DFT results

Task: estimate the r2SCAN result for ThZnSbN in #129.
Answer: volume of the unit cell (Z = 2) 169.7 Å³

Q: What does r²SCAN+SOC give for ZnGaAlSeTe3 in #1?
A: The cell volume V (Z = 1) is 205.2 Å³.

Task: estimate the r2SCAN result for Ta2B in #87.
Answer: volume of the unit cell 162.8 Å³ and number of formula units Z 4

Q: What does Stillinger-Weber (force field) give for Cd2Hg2Zn4Se7S in Pm?
A: The conventional cell volume (16 atoms) is 397.7 Å³.

Q: What does PBEsol give for Ra3Sr2CaSe3Te3 in #8?
A: The unit cell volume (24 atoms) is 870.7 Å³.

Q: What does PET-MAD-S 1.6 (machine-learned potential) give for HfTaNb2N4 in #187?
A: The cell volume (8 atoms) is 86.72 Å³.

Task: estimate the r2SCAN result for half-Heusler YNiSb.
Answer: unit cell volume 254.3 Å³ and number of formula units Z 4

Q: What does r2SCAN give for Sc3ZnN in Imma?
A: The conventional cell volume (Z = 4) is 334.8 Å³.